Calculated properties

When TiRhAl2 (space group P-6m2) is calculated with PET-MAD-S 1.6 (machine-learned potential), the cell volume per atom is 15 A^3/atom.

We ran LDA on YGaN2 (space group #122) and found that its enthalpy of formation is -1.1 eV/atom.